r2SCAN+rVV10 predicts that orthorhombic Ba4PS2 [Cmcm] has an electrons outside the atoms per formula unit of 0.14.

r2SCAN+rVV10 predicts that monoclinic potassium cerium yttrium selenide K2CeYSe4 [P2/m] has a mean Bader charge (K) of 0.80 e, a mean Bader charge (Ce) of 1.81 e, a mean Bader charge (Y) of 1.98 e and a mean Bader charge (Se) of -1.35 e.